Computed values

C24H30Cd2N2O10 (P-1, #2) was studied in r²SCAN+rVV10, where its electrons per atom (filled shells, C 2p) equals 2.7, its band centre from the valence band top (filled shells, C 2p) equals -4.66 eV, its electrons per atom (filled shells, O 2p) equals 4.8 and its band centre from the valence band top (filled shells, O 2p) equals -3.49 eV.

intermetallic Ag2InGa2 (C2/m, #12) was studied in DFT-r2SCAN, where its electrons per atom (filled shells, Ag 4d) equals 9.7, its band centre from the Fermi level (filled shells, Ag 4d) equals -5.37 eV, its electrons per atom (filled shells, In 5s) equals 1.4, its band centre from the Fermi level (filled shells, In 5s) equals -4.71 eV, its electrons per atom (filled shells, In 5p) equals 1.7 and its band centre from the Fermi level (filled shells, In 5p) equals -3.52 eV.

Within DFT-r2SCAN, the barium indium iridium oxide Ba2InIrO6 (Fm-3m, #225) is found to have an electrons per atom (filled shells, Ba 5p) of 5.9, a band centre from the Fermi level (filled shells, Ba 5p) of -11.92 eV, an electrons per atom (filled shells, In 5s) of 0.5, a band centre from the Fermi level (filled shells, In 5s) of -7.59 eV, an electrons per atom (filled shells, In 5p) of 0.7 and a band centre from the Fermi level (filled shells, In 5p) of -5.34 eV.

Within r²SCAN+rVV10, the thallium mercury bromide Tl2HgBr2 (P2_1/m, #11) is found to have an electrons per atom (filled shells, Tl 6s) of 1.9, a band centre from the valence band top (filled shells, Tl 6s) of -4.57 eV, an electrons per atom (filled shells, Tl 6p) of 1.0, an electrons per atom (filled shells, Hg 5d) of 10, a band centre from the valence band top (filled shells, Hg 5d) of -5.96 eV and an electrons per atom (filled shells, Br 4p) of 5.4.

Sr2Zn2O2TeSe (P3m1, #156) was studied in DFT-r2SCAN, where its electrons per atom (filled shells, Te 5p) equals 5.2, its band centre from the valence band top (filled shells, Te 5p) equals -2.38 eV, its electrons per atom (filled shells, Se 4p) equals 5.2 and its band centre from the valence band top (filled shells, Se 4p) equals -3.00 eV.

Cu3InO6 (Cmmm) was studied in DFT-r2SCAN, where its electrons per atom (filled shells, Cu 3d) equals 8.9, its band centre from the valence band top (filled shells, Cu 3d) equals -3.64 eV, its electrons per atom (filled shells, In 5s) equals 0.5, its band centre from the valence band top (filled shells, In 5s) equals -5.15 eV, its electrons per atom (filled shells, In 5p) equals 0.7 and its band centre from the valence band top (filled shells, In 5p) equals -3.74 eV.

Ba3Ag8Zn3 (Immm) was studied in DFT-r2SCAN, where its electrons per atom (filled shells, Ba 5p) equals 6.0, its band centre from the Fermi level (filled shells, Ba 5p) equals -13.91 eV, its electrons per atom (filled shells, Ag 4d) equals 9.9, its band centre from the Fermi level (filled shells, Ag 4d) equals -4.92 eV, its electrons per atom (filled shells, Zn 3d) equals 10 and its band centre from the Fermi level (filled shells, Zn 3d) equals -7.59 eV.

Within DFT-r2SCAN, α-Cu(IO3)2 is found to have an electrons per atom (filled shells, Cu 3d) of 9.2, a band centre from the valence band top (filled shells, Cu 3d) of -1.84 eV, an electrons per atom (filled shells, I 5p) of 2.2, a band centre from the valence band top (filled shells, I 5p) of -5.64 eV, an electrons per atom (filled shells, O 2p) of 4.9 and a band centre from the valence band top (filled shells, O 2p) of -3.08 eV.

Within DFT-r2SCAN, BaAl2GeS6 (P1) is found to have an electrons per atom (filled shells, S 3p) of 4.8 and a band centre from the valence band top (filled shells, S 3p) of -1.93 eV.

the barium magnesium rhodium oxide Ba2MgRhO6 (Fm-3m, #225) was studied in DFT-r2SCAN, where its electrons per atom (filled shells, Ba 5p) equals 5.9, its band centre from the valence band top (filled shells, Ba 5p) equals -10.35 eV, its electrons per atom (filled shells, Rh 4d) equals 6.5, its band centre from the valence band top (filled shells, Rh 4d) equals -4.82 eV, its electrons per atom (filled shells, O 2p) equals 5.1 and its band centre from the valence band top (filled shells, O 2p) equals -2.12 eV.

Zr2PdAs2 (P63/mmc) was studied in DFT-r2SCAN, where its electrons per atom (filled shells, Zr 4d) equals 3.1, its band centre from the Fermi level (filled shells, Zr 4d) equals -2.89 eV, its electrons per atom (filled shells, Pd 4d) equals 9.1, its band centre from the Fermi level (filled shells, Pd 4d) equals -4.40 eV, its electrons per atom (filled shells, As 4s) equals 1.5 and its band centre from the Fermi level (filled shells, As 4s) equals -12.30 eV.

Within r²SCAN+rVV10, CH3NH3SnI3 (Pm, #6) is found to have an electrons per atom (filled shells, Sn 5p) of 1.5, a band centre from the valence band top (filled shells, Sn 5p) of -3.97 eV, an electrons per atom (filled shells, C 2p) of 3.1, a band centre from the valence band top (filled shells, C 2p) of -7.30 eV, an electrons per atom (filled shells, I 5p) of 5.4 and a band centre from the valence band top (filled shells, I 5p) of -2.95 eV.

Within DFT-r2SCAN, the scandium titanium nitride ScTiN (Pnma, #62) is found to have an electrons per atom (filled shells, Sc 3d) of 1.7, a band centre from the Fermi level (filled shells, Sc 3d) of -1.98 eV, an electrons per atom (filled shells, Ti 3d) of 2.7, a band centre from the Fermi level (filled shells, Ti 3d) of -2.03 eV, an electrons per atom (filled shells, N 2p) of 4.2 and a band centre from the Fermi level (filled shells, N 2p) of -4.85 eV.

Within DFT-r2SCAN, the titanium niobium antimonide Ti3NbSb (P-1, #2) is found to have an electrons per atom (filled shells, Sb 5p) of 3.8 and a band centre from the Fermi level (filled shells, Sb 5p) of -4.01 eV.

V3O2Te4 (C2/m, #12) was studied in r²SCAN+rVV10, where its electrons per atom (filled shells, V 3d) equals 3.5, its band centre from the Fermi level (filled shells, V 3d) equals -2.16 eV, its electrons per atom (filled shells, O 2p) equals 4.8, its band centre from the Fermi level (filled shells, O 2p) equals -5.50 eV, its electrons per atom (filled shells, Te 5s) equals 1.9 and its band centre from the Fermi level (filled shells, Te 5s) equals -11.09 eV.

Within r²SCAN+rVV10, C19H15NO5 (P-1, #2) is found to have an electrons per atom (filled shells, N 2p) of 3.2 and a band centre from the valence band top (filled shells, N 2p) of -6.46 eV.

Within DFT-r2SCAN, MgZrTi (Cmcm) is found to have an electrons per atom (filled shells, Zr 4d) of 3.4, a band centre from the Fermi level (filled shells, Zr 4d) of -1.47 eV, an electrons per atom (filled shells, Ti 3d) of 2.9 and a band centre from the Fermi level (filled shells, Ti 3d) of -1.19 eV.

Rb2HfO3 (Cmcm) was studied in DFT-r2SCAN, where its electrons per atom (filled shells, Rb 4p) equals 6.0, its band centre from the valence band top (filled shells, Rb 4p) equals -9.65 eV, its electrons per atom (filled shells, Hf 5d) equals 1.9, its band centre from the valence band top (filled shells, Hf 5d) equals -2.10 eV, its electrons per atom (filled shells, O 2p) equals 5.1 and its band centre from the valence band top (filled shells, O 2p) equals -1.27 eV.

Within DFT-r2SCAN, intermetallic La6YRh4 (P1, #1) is found to have an electrons per atom (filled shells, Rh 4d) of 8.3 and a band centre from the Fermi level (filled shells, Rh 4d) of -2.61 eV.

Within DFT-r2SCAN, Sc5Pt9Si7 (P-6) is found to have an electrons per atom (filled shells, Sc 3d) of 1.9, a band centre from the Fermi level (filled shells, Sc 3d) of -2.51 eV, an electrons per atom (filled shells, Pt 5d) of 9.0, a band centre from the Fermi level (filled shells, Pt 5d) of -4.42 eV, an electrons per atom (filled shells, Si 3p) of 3.0 and a band centre from the Fermi level (filled shells, Si 3p) of -4.29 eV.

Within r²SCAN+rVV10, C9H9NO2 (P-1, #2) is found to have an electrons per atom (filled shells, N 2p) of 3.6 and a band centre from the valence band top (filled shells, N 2p) of -4.99 eV.

the vanadium gallium germanide V12GaGe3 (Pmmm, #47) was studied in DFT-r2SCAN, where its electrons per atom (filled shells, V 3d) equals 4.0, its band centre from the Fermi level (filled shells, V 3d) equals -1.49 eV, its electrons per atom (filled shells, Ga 4s) equals 1.2, its band centre from the Fermi level (filled shells, Ga 4s) equals -7.36 eV, its electrons per atom (filled shells, Ga 4p) equals 2.8 and its band centre from the Fermi level (filled shells, Ga 4p) equals -2.80 eV.

Within DFT-r2SCAN, L12 Fe3Ga (Pm-3m, #221) is found to have an electrons per atom (filled shells, Fe 3d) of 6.8, a band centre from the Fermi level (filled shells, Fe 3d) of -2.60 eV, an electrons per atom (filled shells, Ga 4s) of 1.3, a band centre from the Fermi level (filled shells, Ga 4s) of -7.55 eV, an electrons per atom (filled shells, Ga 4p) of 2.7 and a band centre from the Fermi level (filled shells, Ga 4p) of -3.99 eV.

the potassium silver hafnium sulfide KAg3HfS4 (P-43m, #215) was studied in r²SCAN+rVV10, where its electrons per atom (filled shells, K 3p) equals 6.0, its band centre from the valence band top (filled shells, K 3p) equals -13.37 eV, its electrons per atom (filled shells, Ag 4d) equals 9.8, its band centre from the valence band top (filled shells, Ag 4d) equals -3.28 eV, its electrons per atom (filled shells, Hf 5d) equals 3.0 and its electrons per atom (filled shells, S 3p) equals 4.8.

Sc4PN2 (Cmcm, #63) was studied in DFT-r2SCAN, where its electrons per atom (filled shells, Sc 3d) equals 1.7, its band centre from the Fermi level (filled shells, Sc 3d) equals -2.78 eV, its electrons per atom (filled shells, P 3p) equals 4.1, its band centre from the Fermi level (filled shells, P 3p) equals -3.76 eV, its electrons per atom (filled shells, N 2p) equals 4.2 and its band centre from the Fermi level (filled shells, N 2p) equals -4.07 eV.

Within r²SCAN+rVV10, Ag2MnSbSe4 (Pmn2_1, #31) is found to have an electrons per atom (filled shells, Ag 4d) of 9.8, a band centre from the Fermi level (filled shells, Ag 4d) of -3.68 eV, an electrons per atom (filled shells, Mn 3d) of 5.3, a band centre from the Fermi level (filled shells, Mn 3d) of -3.11 eV, an electrons per atom (filled shells, Sb 5s) of 1.8 and a band centre from the Fermi level (filled shells, Sb 5s) of -9.58 eV.

the silver mercury tin sulfide Ag2HgSnS4 (I-42m, #121) was studied in r²SCAN+rVV10, where its electrons per atom (filled shells, Sn 5p) equals 1.9, its electrons per atom (filled shells, S 3p) equals 4.8 and its band centre from the valence band top (filled shells, S 3p) equals -3.16 eV.

V3WSe8 (Cm) was studied in r²SCAN+rVV10, where its electrons per atom (filled shells, V 3d) equals 3.8, its band centre from the valence band top (filled shells, V 3d) equals -2.02 eV, its electrons per atom (filled shells, W 5d) equals 4.9, its band centre from the valence band top (filled shells, W 5d) equals -3.03 eV, its electrons per atom (filled shells, Se 4p) equals 4.3 and its band centre from the valence band top (filled shells, Se 4p) equals -3.07 eV.

Within DFT-r2SCAN, Hf3O (R-3c) is found to have an electrons per atom (filled shells, Hf 5d) of 2.9, a band centre from the Fermi level (filled shells, Hf 5d) of -2.04 eV, an electrons per atom (filled shells, O 2p) of 4.8 and a band centre from the Fermi level (filled shells, O 2p) of -7.65 eV.

Lu15YO24 (C2) was studied in DFT-r2SCAN, where its electrons per atom (filled shells, O 2p) equals 4.9 and its band centre from the valence band top (filled shells, O 2p) equals -2.07 eV.

the strontium palladium germanide Sr2Pd5Ge3 (Ibam, #72) was studied in DFT-r2SCAN, where its electrons per atom (filled shells, Pd 4d) equals 9.4, its band centre from the Fermi level (filled shells, Pd 4d) equals -3.25 eV, its electrons per atom (filled shells, Ge 4s) equals 1.5, its band centre from the Fermi level (filled shells, Ge 4s) equals -8.87 eV, its electrons per atom (filled shells, Ge 4p) equals 3.0 and its band centre from the Fermi level (filled shells, Ge 4p) equals -3.21 eV.

Within r²SCAN+rVV10, ordered Cs0.4Rb0.6Cl (C2/m, #12) is found to have an electrons per atom (filled shells, Cs 5p) of 6.0, a band centre from the valence band top (filled shells, Cs 5p) of -5.93 eV, an electrons per atom (filled shells, Rb 4p) of 6.0, a band centre from the valence band top (filled shells, Rb 4p) of -8.52 eV, an electrons per atom (filled shells, Cl 3p) of 5.8 and a band centre from the valence band top (filled shells, Cl 3p) of -0.44 eV.